DFT results

With HISS, we obtain for 1T-HfTe2 (P-3m1) (remark: doubtful) a calculated band gap of 0.21 eV.

Calculations on Y<sub>3</sub>Sc<sub>2</sub>Al<sub>3</sub>O<sub>12</sub> garnet with HSE06 yield a calculated band gap of 6.11 eV. As measured, it has a band gap of 6.0 eV (garnet, 298 K).

Calculations on Mn(BH<sub>4</sub>)<sub>2</sub> (I4<sub>1</sub>/acd) with HSE06 yield a calculated band gap of 5.35 eV.

With HSE06, we obtain for C10H14B2CdCl4N2O4 (P-1) a calculated band gap of 4.12 eV.

With evGW0, we obtain for zircon (ZrSiO<sub>4</sub>) a calculated band gap of 7.65 eV. Experiment gives it a band gap of 6.5 eV (body-centred tetragonal, approximate experimental value).

Calculations on RbLiPuS<sub>3</sub> (P2<sub>1</sub>/m) with HSE06 yield a calculated band gap of 1.74 eV.

With DD-r2SCANH, we obtain for CH<sub>3</sub>F<sub>2</sub>NOS (P-1) (pressure: 2 GPa) a calculated band gap of 9.49 eV.

Calculations on InPd<sub>4</sub>BiSb<sub>2</sub> (Imm2) with HSE06 yield a calculated band gap of 0.00 eV.